Computed values

BaCa2Pb3S6 [C2/m] | GGA-PBEsol | cell volume V 617.8 Å³ | number of formula units Z 2 | volume per atom 25.74 Å³
FeNb$_2$O$_6$ [P4$_2$/mnm, No. 136] | CHGNet 0.3.0 (machine-learned potential) | unit-cell volume (Z = 2) 217.8 Å³
NaCrO$_2$ [C2/m, No. 12] | GGA-PBEsol | unit-cell volume (8 atoms) 79.96 Å³
Sb$_4$N$_6$O [Pnnm, No. 58] | SevenNet-0 (machine-learned potential) | cell volume V 480.3 Å³ | number of atoms in the cell 22 | volume per atom 21.83 Å³
La$_2$O$_2$(SO$_4$) [C2/c, No. 15] | r2SCAN meta-GGA | volume of the conventional unit cell (36 atoms) 495.7 Å³ | volume per atom 13.77 Å³
KRbMg$_3$GeP$_4$ [P2, No. 3] | PET-MAD-S 1.6 (machine-learned potential) | unit cell volume (10 atoms) 253.0 Å³ | volume per atom 25.30 Å³
c-BAs | r2SCAN meta-GGA | conventional cell volume (Z = 4) 109.6 Å³
BaNi$_2$B$_2$ [Cmcm, No. 63] | GGA-PBEsol | conventional cell volume (Z = 4) 315.0 Å³
BaMnF$_4$ [Cmc2$_1$, No. 36] | r²SCAN+rVV10 | conventional cell volume 372.0 Å³ | number of formula units Z 4 | volume per atom 15.50 Å³
Ga$_7$InP$_8$ [P3m1, No. 156] | RPBE | cell volume V 359.1 Å³ | number of formula units Z 1
Co6InO8 [Fm-3m] | r2SCAN meta-GGA | conventional cell volume (60 atoms) 725.7 Å³
Hg2CdZnS4 [I-42m] | r2SCAN meta-GGA | cell volume 385.1 Å³ | number of atoms in the cell 16 | volume per atom 24.07 Å³
ZrSnO$_4$ [Cmmm, No. 65] | r2SCAN meta-GGA | unit cell volume (Z = 2) 150.2 Å³
TaSiC2 [P-4m2] | PET-OMat-S (machine-learned potential) | volume of the conventional unit cell (4 atoms) 49.59 Å³ | volume per atom 12.40 Å³
Mg5Bi2Te2 [P42/nmc] | r²SCAN+rVV10 | volume of the unit cell (Z = 2) 574.9 Å³ | volume per atom 31.94 Å³
Cu$_3$Sn [P6$_3$/mmc, No. 194] | SevenNet-0 (machine-learned potential) | unit cell volume (Z = 2) 115.9 Å³
Bi2Co2O5 [Pba2] | r²SCAN+U+rVV10 | unit cell volume 240.3 Å³ | number of formula units Z 2 | volume per atom 13.35 Å³
ilmenite AgSbO$_3$ [R-3, No. 148] | r2SCAN meta-GGA | volume of the unit cell (hexagonal axes) 414.3 Å³ | number of atoms in the cell 30
TlAlO$_2$ [Ima2, No. 46] | r²SCAN+rVV10 | unit cell volume 236.0 Å³ | number of atoms in the cell 16
ScNiAl [Pnma, No. 62] | GGA-PBE | volume of the unit cell 192.7 Å³ | number of formula units Z 4
PTaBr$_8$ [P2/m, No. 10] | PBE+D3(BJ) | volume of the conventional unit cell (Z = 1) 288.9 Å³
PbZrO$_3$ [Amm2, No. 38] | MACE-MPA-0 (machine-learned potential) | unit cell volume 152.6 Å³ | number of atoms in the cell 10 | volume per atom 15.26 Å³
La$_4$Ir$_4$NiPd [C2/m, No. 12] | GGA-PBEsol | cell volume (20 atoms) 415.3 Å³
Mo3SiC4 [P-43m] | GGA-PBE | volume of the conventional unit cell 99.77 Å³ | number of formula units Z 1
LaCu$_2$In [Pmma, No. 51] | r2SCAN meta-GGA | unit-cell volume 165.4 Å³ | number of formula units Z 2
La$_3$VO$_5$(OH)$_3$ [P2$_1$/m, No. 11] | r²SCAN+U+rVV10 | unit cell volume (30 atoms) 371.7 Å³
TiTaGaC [P-3m1, No. 164] | r2SCAN meta-GGA | unit cell volume (8 atoms) 111.4 Å³
InAl3O6 [R3] | MACE-MPA-0+D3(BJ) (machine-learned potential) | cell volume V (hexagonal axes) 285.6 Å³ | number of formula units Z 3
NaHS [P21/m] | GGA-PBEsol | unit cell volume 99.49 Å³ | number of formula units Z 2 | volume per atom 16.58 Å³
C1b MnCoSb | GGA-PBE | volume of the unit cell (Z = 4) 198.0 Å³
anti-Ruddlesden-Popper Sr$_4$Sb$_2$O [I4/mmm, No. 139] | MACE-MPA-0 (machine-learned potential) | unit cell volume (Z = 2) 433.5 Å³ | volume per atom 30.96 Å³
CuAgNa$_2$Te$_2$ [P$\bar{6}$m2, no. 187] | HSE06 hybrid DFT | unit cell volume 154.2 Å³ | number of atoms in the cell 6